First-principles data

Task: estimate the r2SCAN+rVV10 result for Ba2ZnGeO in P2_1/m.
Answer: shear modulus 26.9 GPa, Young's modulus 68.1 GPa, Poisson ratio 0.26, density 5.52 g/cm³, hydrostatic bulk modulus 47.2 GPa and universal anisotropy index 0.39

Q: What does DFT-r2SCAN give for lutetium tantalum germanide (LuTaGe) in P4/nmm?
A: The shear modulus is 62 GPa and the Young's modulus is 160 GPa.

Q: What does DFT-r2SCAN give for NaPO3NH3 (monosodium phosphoramidate) in P6_3?
A: The shear modulus is 29.7 GPa, the Young's modulus is 72.7 GPa, the Poisson ratio is 0.23, the density is 2.31 g/cm³, the hydrostatic bulk modulus is 40.5 GPa and the universal anisotropy index is 0.61.

Task: estimate the r2SCAN+D4 result for Al7Te8I3Cl2 in P1.
Answer: shear modulus 12 GPa and Young's modulus 30 GPa

As measured, Al2O3 (R-3c) has a shear modulus of 145 GPa (ceramic, 99% alumina, sintered, not fully dense, sonic method) and a Young's modulus of 380 GPa (corundum, synthetic).
Q: What does DFT-r2SCAN give for sapphire (alumina)?
A: The shear modulus is 164.9 GPa and the Young's modulus is 407 GPa.

Q: What does DFT-r2SCAN give for Y3Au7Sn3 in P63/m?
A: The shear modulus is 24.4 GPa, the Young's modulus is 67.5 GPa, the Poisson ratio is 0.38, the density is 12 g/cm³, the hydrostatic bulk modulus is 94.0 GPa and the universal anisotropy index is 0.48.

Task: estimate the r2SCAN+rVV10 result for C6H16Cl2N2O3 in P2_1.
Answer: shear modulus 4.2 GPa, Young's modulus 11.8 GPa, Poisson ratio 0.40, density 1.39 g/cm³, hydrostatic bulk modulus 18.7 GPa and universal anisotropy index 1.1

Task: estimate the DFT-r2SCAN result for La3Au5Zn6 in Immm.
Answer: shear modulus 26.9 GPa, Young's modulus 73.5 GPa, Poisson ratio 0.37, density 10.6 g/cm³, hydrostatic bulk modulus 92.4 GPa and universal anisotropy index 0.59

Q: What does DFT-r2SCAN give for intermetallic Y3ZrPd12 in P4/mmm?
A: The shear modulus is 66 GPa and the Young's modulus is 173 GPa.

Task: estimate the DFT-r2SCAN result for MnNiPdPt in Pmmm.
Answer: shear modulus 82.7 GPa, Young's modulus 216 GPa, Poisson ratio 0.30, density 12.5 g/cm³, hydrostatic bulk modulus 183 GPa and universal anisotropy index 1.0

Task: estimate the r2SCAN+rVV10 result for CsRbSiTe3 in C2/m.
Answer: shear modulus 5 GPa and Young's modulus 14 GPa

Task: estimate the DFT-r2SCAN result for titanium copper oxide (Ti3Cu3O) in Fd-3m.
Answer: shear modulus 82.4 GPa, Young's modulus 212 GPa, Poisson ratio 0.29, density 6.68 g/cm³, hydrostatic bulk modulus 167 GPa and universal anisotropy index 0.09

Q: What does r2SCAN+rVV10 give for magnesium ruthenium germanide (Mg2RuGe) in P6_3/mmc?
A: The shear modulus is 51 GPa and the Young's modulus is 131 GPa.

Q: What does DFT-r2SCAN give for copper gold oxide (CuAuO2) in C2/m?
A: The shear modulus is 32.7 GPa, the Young's modulus is 85.9 GPa, the Poisson ratio is 0.31, the density is 9.57 g/cm³, the hydrostatic bulk modulus is 52.6 GPa and the universal anisotropy index is 6.3.

Task: estimate the DFT-r2SCAN result for Mn2Co2NiRhAl2 in P-4m2.
Answer: shear modulus 103 GPa, Young's modulus 259 GPa, Poisson ratio 0.26, density 7.56 g/cm³, hydrostatic bulk modulus 181 GPa and universal anisotropy index 0.91

Task: estimate the DFT-r2SCAN result for tetragonal scheelite bismuth vanadate.
Answer: shear modulus 47 GPa and Young's modulus 126 GPa